When Cu2NbV3(PO4)6 (space group P1) is calculated with r2SCAN+U, the distance between the nearest phosphorus and oxygen atoms is 1.49 angstrom, the distance between the nearest vanadium and oxygen atoms is 1.87 angstrom, the distance between the nearest copper and oxygen atoms is 1.94 angstrom and the distance between the nearest niobium and oxygen atoms is 1.94 angstrom. When Zr2Co2Pt (space group P4/mbm) is calculated with DFT-r2SCAN, the slope of ln(magnetic moment) vs. ln(volume) is 2.71 and the bulk modulus under hydrostatic loading is 160 GPa. When SrLa3Co (space group Cmmm) is calculated with DFT-r2SCAN, the product of resistivity and electron mean free path along the least favourable axis is 26.5 ×10⁻¹⁶ Ω m². We ran DFT-r2SCAN on Ba2SF2 (space group P-3m1) and found that its ρ is 4.589 g cm⁻³, its mean nearest-neighbor separation is 2.769 angstrom, its cell length a is 4.433 angstrom, its lattice parameter c is 7.329 angstrom and its mean Ba-site bond distance (CN = 4) is 2.702 angstrom. When MnCrNbTe4 (space group Cm) is calculated with DFT-r2SCAN, the Mn 3d projected DOS at the Fermi level (states/eV per Mn atom) is 0.11, the Cr 3d projected DOS at the Fermi level (states/eV per Cr atom) is 0.21, the Nb 4d projected DOS at the Fermi level (states/eV per Nb atom) is 0.66, the Te 5s projected DOS at the Fermi level (states/eV per Te atom) is 0.007 and the Te 5p projected DOS at the Fermi level (states/eV per Te atom) is 0.16. When Cs2TcBr6 (space group Fm-3m) is calculated with r2SCAN+rVV10, the net magnetic moment μ is 0.00 μB/atom. When La4Mg5Sn6 (space group Cmc2_1) is calculated with DFT-r2SCAN, the La 5d projected DOS at the Fermi level (states/eV per La atom) is 0.15, the La 4f projected DOS at the Fermi level (states/eV per La atom) is 0.039, the Sn 5s projected DOS at the Fermi level (states/eV per Sn atom) is 0.004 and the Sn 5p projected DOS at the Fermi level (states/eV per Sn atom) is 0.11. When a native Sr interstitial in SrCa2O3 (space group P-3m1) is calculated with DFT-HSE06, the E(1+/2+) - E_VBM is 4.87 eV, the E_CBM - E(1+/2+) is 0.13 eV, the E(0/1+) - E_VBM is 4.97 eV and the E_CBM - E(0/1+) is 0.03 eV. When the (102) facet of Pt2Cu (space group Pnma) is calculated with DFT-r2SCAN, the specific surface energy is 1.59 J/m^2. When NaLaHgF6 (space group P3) is calculated with DFT-r2SCAN, the basal-plane hole effective mass is 6.8 m_0 and the c-axis hole mass mh,c is 5.7 m_0. We ran DFT-r2SCAN on α-PbO2-type magnesium hydride and found that its net magnetic moment μ is 0.00 μB/atom. When Mg5CuAu6 (space group Immm) is calculated with DFT-r2SCAN, the C11 is 161 GPa, the C12 is 90.7 GPa, the C13 is 44.6 GPa, the C22 is 116 GPa, the C23 is 92.7 GPa and the C33 is 157 GPa. When Be2PtS3 (space group P-4m2) is calculated with G₀W₀@r2SCAN, before the exciton, the theoretical G₀W₀ quasiparticle gap (excitonic effects neglected) is 2.37 eV. When dicalcium silicide (space group Fm-3m) is calculated with HSEsol, the net magnetic moment μ is 0.00 μB/atom. We ran DFT-r2SCAN on BaZnGe (space group P6_3/mmc) and found that its distance between the nearest zinc and germanium atoms is 2.55 angstrom and its distance between the nearest barium and zinc atoms is 3.54 angstrom. When ZnCrN2 (space group Pna2_1) is calculated with DFT-r2SCAN, the magnitude of CQ(Cr) is 4.68 MHz and the highest pure quadrupole resonance frequency of chromium is 2.51 MHz.